Calculated properties

Calculations on orthorhombic CGe$_7$ (space group Pmm2, orthorhombic) with PET-OMat-S (machine-learned potential) yield a conventional cell volume of 163.5 Å³, a number of atoms in the cell of 8 and a volume per atom of 20.43 Å³. Calculations on hexagonal Co$_9$IrNi$_2$ (space group P$\bar{6}$2m, hexagonal) with r2SCAN meta-GGA yield a cell volume V (12 atoms) of 132.3 Å³ and a volume per atom of 11.02 Å³. With r2SCAN+D3(BJ), we obtain for trigonal S$_6$Ta$_2$V (space group P$\bar{3}$1m, trigonal) (remark: doubtful) a volume of the conventional unit cell (Z = 1) of 174.5 Å³. With r2SCAN+rVV10, we obtain for cubic AlCu$_3$S$_4$ (space group P$\bar{4}$3m, cubic) a conventional cell volume of 141.5 Å³ and a number of formula units Z of 1. Calculations on Pt6TaGeSi (space group P-6) with DFT (PBEsol) yield a cell volume V of 138.7 Å³, a number of atoms in the cell of 9 and a volume per atom of 15.41 Å³. With r2SCAN meta-GGA, we obtain for tetragonal Fe$_2$LiP$_2$ (space group I4/mmm, tetragonal) a conventional cell volume of 126.0 Å³ and a number of atoms in the cell of 10. Calculations on trigonal GeInO$_3$ (space group P$\bar{3}$1m, trigonal) with r2SCAN meta-GGA yield a unit-cell volume (10 atoms) of 146.9 Å³. With r2SCAN meta-GGA, we obtain for NiCuIn4 (space group P4/mmm) a unit cell volume of 120.4 Å³, a number of atoms in the cell of 6 and a volume per atom of 20.07 Å³. Calculations on InGa2SbN4 (space group P-42m) with DFT (PBE) yield a volume of the conventional unit cell of 116.2 Å³, a number of formula units Z of 1 and a volume per atom of 14.53 Å³. Calculations on Na3ScF6 (space group P21/c) with r2SCAN+D3(BJ) yield a unit cell volume (20 atoms) of 253.1 Å³ and a volume per atom of 12.65 Å³. With DFT (PBEsol), we obtain for tetragonal PbS$_2$Sn$_4$Te$_3$ (space group I4/mmm, tetragonal) a unit cell volume (20 atoms) of 576.7 Å³. With r2SCAN+D3(BJ), we obtain for monoclinic benzene (C$_6$H$_6$) (space group P2$_1$/c, monoclinic) a unit cell volume of 219.7 Å³ and a number of atoms in the cell of 24. Calculations on triclinic Al$_2$Ga$_2$SeTe$_5$ (space group P1, triclinic) with HSE06 hybrid DFT yield a volume of the conventional unit cell of 309.3 Å³, a number of formula units Z of 1 and a volume per atom of 30.93 Å³. Calculations on monoclinic Br$_4$InLa (space group P2/c, monoclinic) with optB86b-vdW yield a unit cell volume (Z = 2) of 413.2 Å³ and a volume per atom of 34.43 Å³. With r2SCAN+rVV10, we obtain for orthorhombic SbSe$_2$Y$_3$ (space group Immm, orthorhombic) a unit cell volume (Z = 2) of 307.4 Å³. With PBE+D3(BJ), we obtain for Au2BrCl (space group I41md) a conventional cell volume (16 atoms) of 421.2 Å³ and a volume per atom of 26.33 Å³.